Computed values

crystal	space group	theory	result
VMnCoGe	P4mm	MACE-MPA-0 (machine-learned potential)	conventional cell volume (4 atoms) 47.80 Å³
Ag3SbTe4	C2/m, No. 12	MACE-MPA-0 (machine-learned potential)	conventional cell volume 439.0 Å³; number of formula units Z 2
IrRhO4	Cmmm, No. 65	MACE-MPA-0 (machine-learned potential)	conventional cell volume (12 atoms) 132.4 Å³
CsScC2S6	R-3, No. 148	PET-OMat-S (machine-learned potential)	conventional cell volume (hexagonal axes) 812.2 Å³; number of atoms in the cell 30
NbW3S3Se5	P3m1, No. 156	rev-vdW-DF2	conventional cell volume (Z = 1) 238.1 Å³; volume per atom 19.85 Å³
HfWTi3C5	R3m, No. 160	PET-OMAD-S (machine-learned potential)	conventional cell volume (hexagonal axes, 30 atoms) 311.8 Å³
Ag2CdSiS4	I-4, No. 82	r2SCAN meta-GGA	conventional cell volume 357.3 Å³; number of formula units Z 2; volume per atom 22.33 Å³
LaInSeTe	R3m, No. 160	TPSS	conventional cell volume (hexagonal axes, 12 atoms) 414.2 Å³; volume per atom 34.52 Å³